orthorhombic Ta$_{2}$O$_{5}$ (Cmcm, No. 63) (at a temperature of 600 K) was studied in DFT (r2SCAN), where its lattice thermal conductivity (κ$_{l}$) along [100] equals 5.6 W/(m K), its LTC along the b-axis equals 2.4 W/(m K) and its κ$_{L}$ along c equals 2.4 W/(m K). tetragonal AgAlSiS$_{4}$ (I$\bar{4}$, No. 82) was studied in DFT (r2SCAN), where its ΔE$_{hull}$ equals 7 meV/atom, its crystal binding energy relative to isolated atoms equals 4.12 eV per atom and its crystal density equals 3.12 g/cc. Within r²SCAN with HSE06 band edges, Yb on Ca's site in CaZn2As2 (P-3m1) (in the growth that favours it most) is found to have a formation energy with the Fermi level at midgap of -0.12 eV. The v$_{\mathrm{Al}}$ defect in chalcopyrite Ga$_{0.5}$Al$_{0.5}$As (I$\bar{4}$2d, No. 122) was studied in r²SCAN with HSE06 band edges (remark: further charges may be stable), where its trap level E$_{t}$ − E$_{v}$ (+1/−1) equals 0.56 eV, its trap depth E$_{c}$ − E$_{t}$ (+1/−1) equals 1.51 eV, its trap level E$_{t}$ − E$_{v}$ (−1/−2) equals 0.76 eV, its trap depth E$_{c}$ − E$_{t}$ (−1/−2) equals 1.32 eV, its trap level E$_{t}$ − E$_{v}$ (−2/−3) equals 1.21 eV and its trap depth E$_{c}$ − E$_{t}$ (−2/−3) equals 0.86 eV. The H$_{\mathrm{O}}$ defect in O$_{75}$W$_{25}$ glass (arithmetic mean over sites) was studied in hybrid DFT (HSE06) (remark: this method failed its lab check; a learned potential made the glass; the carrier often lies away from the defect), where its trap level E$_{t}$ − E$_{v}$ (0/−1) equals 3.44 eV, its trap depth E$_{c}$ − E$_{t}$ (0/−1) equals 0.33 eV, its trap level E$_{t}$ − E$_{v}$ (+1/−1) equals 3.44 eV and its trap depth E$_{c}$ − E$_{t}$ (+1/−1) equals 0.33 eV. quadruple perovskite PrCu3Fe4O12 was studied in hybrid DFT (HSE06), where its optical permittivity ε$_{opt}$ equals 7.60, its optical refractive index equals 2.76, its birefringence δ equals 0.000, its reflectance R (hν < E$_{g}$) equals 0.219 and its electronic polarisability equals 33.4 Å³ per formula unit. Within DFT (r2SCAN), Th2PtP2 (P63/mmc) is found to have a mean Th Bader volume of 22.1 Å3, a mean Pt Bader volume of 21.4 Å3 and a mean P Bader volume of 22.7 Å3. the β-Ga$_{2}$O$_{3}$–β-Al$_{0.25}$Ga$_{1.75}$O$_{3}$ heterointerface, strained to β-Ga$_{2}$O$_{3}$ (001) was studied in a dielectric-dependent hybrid + spin-orbit coupling, where its conduction band offset of β-Al$_{0.25}$Ga$_{1.75}$O$_{3}$ with respect to β-Ga$_{2}$O$_{3}$ equals 0.177 eV, its calculated energy gap of β-Ga$_{2}$O$_{3}$ equals 5.041 eV and its calculated energy gap of β-Al$_{0.25}$Ga$_{1.75}$O$_{3}$ equals 5.231 eV.